{"compound": "trigonal K₂Mo₉N₁₂", "space_group": "P3̄1m", "method": "DFT-r2SCAN", "cell volume [Å³]": 266.8, "number of formula units Z": 1}
{"compound": "orthorhombic Co₂Pt₃Al₅", "space_group": "Cmmm", "method": "DFT-PBEsol", "cell volume (20 atoms) [Å³]": 264.2}
{"compound": "cubic InMo₄Se₈", "space_group": "F4̄3m", "method": "DFT-r2SCAN", "cell volume [Å³]": 1123, "number of formula units Z": 4}
{"compound": "cubic Pb₂BiTaO₆", "space_group": "Fm3̄m", "method": "DFT (LDA)", "cell volume [Å³]": 595.7, "number of atoms in the cell": 40}
{"compound": "cubic Y₄C₃", "space_group": "I4̄3d", "method": "r²SCAN+rVV10", "cell volume (Z = 4) [Å³]": 482.7}
{"compound": "Ta4V2C3", "space_group": "P3m1", "method": "DFT-PBEsol", "cell volume [Å³]": 114.1, "number of formula units Z": 1}
{"compound": "Na3AgNiO3", "space_group": "Cc", "method": "PBE+U", "cell volume (32 atoms) [Å³]": 492.8}
{"compound": "rhombohedral Ca₃Pa₂Si₁₀", "space_group": "R3̄m", "method": "DFT-r2SCAN", "cell volume (hexagonal axes, Z = 3) [Å³]": 970.2, "volume per atom [Å³]": 21.56}
{"compound": "CoNiAl2", "space_group": "P21", "method": "PET-OMat-S (machine-learned potential)", "cell volume [Å³]": 97.51, "number of atoms in the cell": 8}
{"compound": "Li2TeI6", "space_group": "P-31m", "method": "rVV10", "cell volume [Å³]": 315.4, "number of atoms in the cell": 9}
{"compound": "monoclinic HfZrCoP", "space_group": "Pm", "method": "DFT-PBE", "cell volume [Å³]": 131.5, "number of atoms in the cell": 8, "volume per atom [Å³]": 16.43}
{"compound": "monoclinic Ba₂Ti₃O₈", "space_group": "C2/m", "method": "SevenNet-l3i5 (machine-learned potential)", "cell volume (26 atoms) [Å³]": 387.2}
{"compound": "rhombohedral CdZnSeTe", "space_group": "R3m", "method": "DFT-r2SCAN", "cell volume (hexagonal axes) [Å³]": 344.2, "number of formula units Z": 3, "volume per atom [Å³]": 28.69}
{"compound": "tetragonal Nb₂MoGe", "space_group": "P4₂/mmc", "method": "DFT-r2SCAN", "cell volume (8 atoms) [Å³]": 130.2}
{"compound": "cubic Mg₄SiP₄", "space_group": "P4̄3m", "method": "DFT-r2SCAN", "cell volume [Å³]": 189.0, "number of formula units Z": 1}
{"compound": "triclinic Ba₂B₁₀O₁₇", "space_group": "P1̄", "method": "DFT-r2SCAN", "cell volume (Z = 2) [Å³]": 625.8}
{"compound": "MgHfSi2O7", "space_group": "C2", "method": "PET-MAD-S 1.6 (machine-learned potential)", "cell volume [Å³]": 251.1, "number of atoms in the cell": 22, "volume per atom [Å³]": 11.41}
{"compound": "monoclinic Pt₄Se₇Te", "space_group": "Cm", "method": "rev-vdW-DF2", "cell volume [Å³]": 509.1, "number of formula units Z": 2}
{"compound": "orthorhombic Cs₂AuAs", "space_group": "Cmcm", "method": "PBEsol+D3(BJ)", "remark": "doubtful: it relaxed to a cell whose proportions differ from the given one's by over 8%", "cell volume (Z = 4) [Å³]": 502.9}
{"compound": "HfTaMoC3", "space_group": "P-3m1", "method": "PET-MAD-S 1.6 (machine-learned potential)", "cell volume (Z = 2) [Å³]": 135.2, "volume per atom [Å³]": 11.27}
{"compound": "monoclinic Pd₂PSb₂Cl", "space_group": "P2₁", "method": "DFT-PBEsol", "cell volume (12 atoms) [Å³]": 239.8}
{"compound": "tetragonal Mg₄ZnSeTe₄", "space_group": "I4̄m2", "method": "vdW-DF2", "cell volume [Å³]": 667.6, "number of formula units Z": 2}
{"compound": "rhombohedral CdZnTe₂", "space_group": "R3m", "method": "Stillinger-Weber (force field)", "cell volume (hexagonal axes) [Å³]": 372.2, "number of formula units Z": 3, "volume per atom [Å³]": 31.02}
{"compound": "monoclinic ordered USe₀.₇₅S₁.₂₅", "space_group": "Pm", "method": "DFT-r2SCAN", "cell volume [Å³]": 263.8, "number of atoms in the cell": 12, "volume per atom [Å³]": 21.98}
{"compound": "orthorhombic MnFeNi₆", "space_group": "Cmmm", "method": "MEAM (force field)", "cell volume (Z = 4) [Å³]": 360.6}
{"compound": "monoclinic ordered Sr₂CaSn₀.₅Ge₀.₅Te₄", "space_group": "C2/m", "method": "DFT-r2SCAN", "cell volume (32 atoms) [Å³]": 1107}
{"compound": "tetragonal NbPd₆Zn", "space_group": "P4/mmm", "method": "SOGGA", "cell volume (Z = 1) [Å³]": 115.4}
{"compound": "rhombohedral In₂AlBZrO₆", "space_group": "R3m", "method": "DFT-PBEsol", "remark": "doubtful: it relaxed to a cell whose proportions differ from the given one's by over 8%", "cell volume (hexagonal axes) [Å³]": 432.0, "number of atoms in the cell": 33}
{"compound": "monoclinic K₂ZnCdSTe₂", "space_group": "Cm", "method": "PET-OMat-S (machine-learned potential)", "cell volume (Z = 2) [Å³]": 462.0}
{"compound": "monoclinic Pd₃Pt₄In₂", "space_group": "C2/m", "method": "DFT-r2SCAN", "cell volume [Å³]": 287.8, "number of formula units Z": 2}
{"compound": "IrCo2Al", "space_group": "P4/mmm", "method": "DFT-PBEsol", "cell volume [Å³]": 47.26, "number of atoms in the cell": 4}
{"compound": "PdPt4Au", "space_group": "C2/m", "method": "DFT-PBEsol", "cell volume [Å³]": 1099, "number of formula units Z": 12}